Computed values

Nb2In [I4/mmm]; PBEsol+DMFT; γ_el: 6.222 mJ/(mol K²)
Zr6Fe2Pt [Immm]; DFT-r2SCAN; convex hull distance ΔE_hull: 113 meV per atom; cohesive energy per atom: 5.69 eV per atom; Fermi-level density of states: 0.82 per eV per atom; unrenormalised electronic heat capacity coefficient: 17.28 mJ/(mol K²); density: 8.14 g/cc; formation energy with SOC: -0.234 eV per atom
SrCdSn [P63mc]; DFT-r2SCAN; convex hull distance ΔE_hull: 0.0 meV per atom; cohesive energy per atom: 2.67 eV per atom; Fermi-level density of states: 0.05 per eV per atom; unrenormalised electronic heat capacity coefficient: 0.36 mJ/(mol K²); density: 6.03 g/cc; formation energy with SOC: -0.631 eV per atom
glassy Ta14.9Hf8.1Al4.7Nb3.4O68.9; r2SCAN+rVV10 (remark: a learned potential made the glass); vibrational entropy at 300 K: 2.37 k_B per atom; zero-point energy per atom: 73.1 meV per atom
Tl2ReTcS4 [R-3], temperature: 300; self-consistent phonons (a learned potential corrected by r2SCAN+rVV10, on DFT's structure as the potential relaxed it when warm); vibrational entropy at 300 K by SCPH in a potential corrected to r2SCAN: 278.4 J/(mol K); degree of anharmonicity σ at 300 K from SCPH with a machine-learned potential corrected to r2SCAN, neglecting zero-point vibrations: 0.18
K2Au7Cd12 [P-6]; r2SCAN, harmonic; lattice vibrational entropy (r2SCAN, T = 298 K): 1050 J/(mol K); highest Γ-point phonon frequency without LO-TO splitting (r2SCAN): 146 cm^-1; frequency of the most unstable phonon mode from r2SCAN (negative, or 0 if all modes are stable): 0 cm^-1; softest optical mode frequency at the Γ point (r2SCAN, negative for an unstable mode): 29 cm^-1; first moment of the normalized r2SCAN phonon density of states: 86 cm^-1; zero-point energy E_ZP from r2SCAN phonons: 16.0 meV per atom
BaPdAg2In4 [R-3m]; DFT-r2SCAN; convex hull distance ΔE_hull: 86 meV per atom; cohesive energy per atom: 3.04 eV per atom; Fermi-level density of states: 0.40 per eV per atom; unrenormalised electronic heat capacity coefficient: 7.52 mJ/(mol K²); density: 7.73 g/cc
Ti3Pt [Pm-3n]; DFT-r2SCAN; S_vib at 50 K: 9.2 J/(mol K); S_vib at 100 K: 37.6 J/(mol K); S_vib at 200 K: 88.8 J/(mol K); S_vib at 298 K: 124.8 J/(mol K); S_vib at 600 K: 192.0 J/(mol K); S_vib at 1000 K: 242.4 J/(mol K)
MoNbAl2 [P4/mmm]; PBEsol+DMFT; γ_el: 7.192 mJ/(mol K²)
ordered Hg0.25Cd0.75Te [I-42m]; r2SCAN+rVV10; S_vib at 50 K: 24.0 J/(mol K); S_vib at 100 K: 48.2 J/(mol K); S_vib at 200 K: 79.4 J/(mol K); S_vib at 298 K: 98.6 J/(mol K); S_vib at 600 K: 133.0 J/(mol K); S_vib at 1000 K: 158.4 J/(mol K)
ordered Mg0.5Zn0.5Ag [Fm-3m]; PET-OMAD-S (machine-learned potential); softest optical mode frequency at q = 0 (negative if unstable): 98.29 cm^-1; coefficient of linear expansion at 300 K averaged over the three principal axes: 23.30 10⁻⁶/K; overall Grueneisen parameter (T = 300 K): 2.452; constant-pressure heat capacity (Cp) at 300 K: 50.18 J/(mol K); entropy (298.15 K): 80.40 J/(mol K)
Ti2TaSn [Fm-3m]; PBEsol+DMFT; γ_el: 9.380 mJ/(mol K²)
AgGa5Se8 [C2]; DFT-r2SCAN; heat capacity at constant volume (50 K): 125 J/(mol K); heat capacity at constant volume (100 K): 234 J/(mol K); heat capacity at constant volume (200 K): 309 J/(mol K); heat capacity at constant volume (298 K): 330 J/(mol K); heat capacity at constant volume (600 K): 344 J/(mol K); heat capacity at constant volume (1000 K): 347 J/(mol K)
TiIrCuZn [F-43m]; DFT-r2SCAN; convex hull distance ΔE_hull: 80 meV per atom; cohesive energy per atom: 4.75 eV per atom; Fermi-level density of states: 0.60 per eV per atom; unrenormalised electronic heat capacity coefficient: 5.64 mJ/(mol K²); density: 11.1 g/cc; formation energy with SOC: -0.446 eV per atom
WMoCr [I4mm]; DFT-r2SCAN; convex hull distance ΔE_hull: 156 meV per atom; cohesive energy per atom: 5.54 eV per atom; Fermi-level density of states: 0.51 per eV per atom; unrenormalised electronic heat capacity coefficient: 3.63 mJ/(mol K²); density: 12.73 g/cc; formation energy with SOC: 0.158 eV per atom
PdAs2 [C2/c]; DFT-PBEsol; softest optical mode frequency at q = 0 (negative if unstable): 68.91 cm^-1; coefficient of linear expansion at 300 K averaged over the three principal axes: 4.179 10⁻⁶/K; overall Grueneisen parameter (T = 300 K): 0.430; constant-pressure heat capacity (Cp) at 300 K: 69.90 J/(mol K); entropy (298.15 K): 99.21 J/(mol K)